Calculated properties

Q: What does HLE17 give for tetragonal GaInK2S4 in No. 82?
A: The m_e* is 0.56 m0.

Q: What does r²SCAN+rVV10 give for LiC5H3O2N4·2H2O in P1?
A: The elastic stiffness C45 is -7.9 GPa, the elastic stiffness C46 is 1.6 GPa and the elastic stiffness C56 is 1.1 GPa.

Q: What does r²SCAN+rVV10 with HSE06 band edges give for N substituting for P in monoclinic Ba3P3Sn in No. 14 (Wyckoff position 4e at (0.34, 0.03, 0.08)) (remark: further charges may be stable)?
A: The PL FWHM (300 K, hole capture, initial charge -2) is 0.35 eV.

Task: estimate the r2SCAN meta-GGA result for Mn2FeZn in P4mm.
Answer: CIE L* 79, CIELAB a* (+ red, − green) 6, CIELAB yellow-blue coordinate b* 2 and CIE 1976 a,b chroma 6

Q: What does r²SCAN+U give for Li2CoSnO4 in C2?
A: The conduction-band density-of-states effective mass is 0.42 m0, the CB effective density of states at 300 K is 6.9e+18 per cm³, the splitting between the lowest CB and the next like-spin CB is 1.15 eV, the effective mass of holes is 3.6 m0, the hole DOS effective mass is 8.6 m0 and the effective density of states at the valence band edge at 300 K is 6.3e+20 per cm³.

Task: estimate the HSE06 hybrid DFT result for Cu2SnSe2Te in Imm2 (remark: doubtful).
Answer: calculated band gap 0.53 eV

Q: What does HISS give for tetragonal hafnium oxide in No. 137 (remark: doubtful)?
A: The harmonic average of the effective mass of holes over crystal directions is 1.181 m0.

Task: estimate the HSE06 hybrid DFT result for In in place of Si at the interface of Ti5Si3(10-11) on Si(001) (1.69×10¹⁴ per cm²) (remark: another sort of site lies lower; the contact is strongly strained; an idealized interface; the same calculation in r2SCAN failed its lab check).
Answer: ΔE_seg (bulk Si → interface) -1.54 eV, segregation energy E_seg from the Ti5Si3 interior -2.56 eV and E(impurity in Ti5Si3) − E(impurity in Si) 1.02 eV

Q: What does PET-OMat-S (machine-learned potential) give for tetragonal As4BeCdGe2 in No. 82 (+1% uniaxial deformation along [001])?
A: The lowest zone-center optical phonon frequency (negative if imaginary) is 64.99 1/cm.

Q: What does r²SCAN with HSE06 band edges give for Sn on Bi's site in CaBi2Ta2O9 in Cmc21 (in the growth that favours it most)?
A: The ΔE_f(q = +1) with the Fermi energy at the VBM is -0.94 eV, the ΔE_f(q = 0) with the Fermi energy at the VBM is 1.72 eV and the ΔE_f(q = -1) with the Fermi energy at the VBM is 4.01 eV.

Q: What does r2SCAN meta-GGA give for monoclinic AsMoP in No. 13?
A: The N(E) within ~0.4 eV of E_F is 0.351 states/eV per atom.

Q: What does an optimally tuned hybrid (PBE-based, with a spin-orbit correction) give for wurtzite-kesterite silver zinc tin sulfide?
A: The calculated difference between the minimum direct gap and the fundamental gap with the optimally tuned hybrid functional is 0.00 eV.

Q: What does r²SCAN+rVV10 give for CuAl5Te8 in C2?
A: The DOS-weighted average of E − E_VBM over occupied Te 5p states is -2.90 eV.

Task: estimate the r2SCAN meta-GGA result for monoclinic AuCu2Pd2 in No. 12.
Answer: d_NN(Cu–Cu) 2.59 Å, closest Pd–Cu contact distance 2.62 Å and closest Cu–Au contact distance 2.69 Å

Q: What does r²SCAN+U+rVV10 give for FrVCl3 in P63/mmc?
A: The E above hull is 0.0 meV/atom, the ρ is 4.55 g/cm^3 and the formation energy with SOC is -1.955 eV/atom.

Q: What does r2SCAN meta-GGA give for monoclinic C3Ta2Y2 in No. 12?
A: The PDOS(E_F) of yttrium 4d orbitals per eV per atom of Y is 0.42, the PDOS(E_F) of tantalum 5d orbitals per eV per atom of Ta is 0.59 and the PDOS(E_F) of carbon 2p orbitals per eV per atom of C is 0.098.

Q: What does r²SCAN+rVV10 give for TlBiZnCl6 in P-31c?
A: The V_zz(Zn) is -0.38 ×10²¹ V/m², the zinc electric field gradient (EFG) asymmetry parameter is 0.00, the absolute value of eQV_zz/h at the zinc nucleus is 1.12 MHz, the maximum zinc nuclear quadrupole resonance (NQR) frequency is 0.336 MHz, the V_zz(Cl) is -9.00 ×10²¹ V/m² and the chlorine electric field gradient (EFG) asymmetry parameter is 0.47.

Q: What does DFT (PBEsol) give for monoclinic Al2CdZn4 in No. 12?
A: The electron-phonon resistivity at 300 K is 10.9 μΩ cm.

Task: estimate the r2SCAN meta-GGA result for CdZn3Se3Te in R3m.
Answer: ρ 5.449 g/cm^3, average nearest-neighbor distance ⟨d_NN⟩ 2.488 Å, a 4.165 Å, cell length c 40.97 Å and mean distance between the cadmium site and the 4 closest atoms 2.667 Å

Q: What does r2SCAN meta-GGA give for orthorhombic Cu2Ga3Zr in No. 65?
A: The average QTAIM atomic volume of Zr is 14.5 Å^3, the average QTAIM atomic volume of Cu is 13.9 Å^3 and the average QTAIM atomic volume of Ga is 16.3 Å^3.

Q: What does HSE06 hybrid DFT give for trigonal CaMg5Sb4 in No. 164?
A: The calculated minimum direct band gap is 1.89 eV, the bandgap calculated with spin–orbit coupling (SOC) is 0.67 eV and the calculated direct band gap with SOC is 1.74 eV.

Q: What does PET-MAD-S 1.6 (machine-learned potential) give for monoclinic Cd3Hg2Te6Zn in No. 8 (biaxial ε_∥ = +3%, (001) plane)?
A: The elastic strain energy is 12.43 meV/atom and the mean in-plane stress (negative in compression) is 1.925 GPa.

Q: What does r²SCAN+rVV10 give for Nb3Te(111) deposited on HfSe2(0001) (remark: this method failed a lab check: work of separation)?
A: The work of separation is 1.54 J m⁻².

Q: What does r²SCAN+rVV10 give for MgCdI4 in R-3m?
A: The closest Mg–I contact distance is 2.93 Å and the closest Cd–I contact distance is 2.98 Å.